DFT results

Calculations on tetrarooseveltite (BiAsO4) with a calculation of effective masses (r²SCAN on HSE06's structure, without spin-orbit coupling) yield a smallest principal effective mass of holes of 1.17 m0, a hole effective mass in the heaviest direction of 1.517 m0 and a vertical energy spacing from the valence band edge to the next band below of 0.53 eV.
With a calculation of effective masses (r²SCAN on HSE06's structure, without spin-orbit coupling), we obtain for the hafnium tin oxide HfSnO4 (space group P2/c, no. 13) a smallest principal effective mass of holes of 2.41 m0, a hole effective mass in the heaviest direction of 3.26 m0, a vertical energy spacing from the valence band edge to the next band below of 0.24 eV, a minimum energy separation to the next conduction band for states near the CBM of 1.11 eV and a minimum VB1–VB2 splitting over states near the VBM of 0.00 eV.
With a calculation of effective masses (r²SCAN on HSE06's structure, without spin-orbit coupling), we obtain for PtSnS (space group Pca21) a smallest principal effective mass of holes of 0.31 m0, a hole effective mass in the heaviest direction of 0.75 m0, a vertical energy spacing from the valence band edge to the next band below of 0.73 eV, a minimum energy separation to the next conduction band for states near the CBM of 0.26 eV and a minimum VB1–VB2 splitting over states near the VBM of 0.16 eV.
Calculations on Al2Ge2O7 (space group C2/m, no. 12) with a calculation of effective masses (r²SCAN on HSE06's structure, without spin-orbit coupling) yield a smallest principal effective mass of holes of 1.60 m0, a hole effective mass in the heaviest direction of 14.37 m0, a vertical energy spacing from the valence band edge to the next band below of 0.12 eV, a minimum energy separation to the next conduction band for states near the CBM of 3.64 eV and a minimum VB1–VB2 splitting over states near the VBM of 0.01 eV.
Calculations on Cd2SeS (space group Pmc21, no. 26) with a calculation of effective masses (r²SCAN on HSE06's structure, without spin-orbit coupling) yield a smallest principal effective mass of holes of 0.62 m0, a hole effective mass in the heaviest direction of 1.66 m0, a vertical energy spacing from the valence band edge to the next band below of 0.04 eV, a minimum energy separation to the next conduction band for states near the CBM of 1.46 eV, a minimum VB1–VB2 splitting over states near the VBM of 0.00 eV and a splitting between the spin-up and spin-down conduction band minima of 0.00 eV.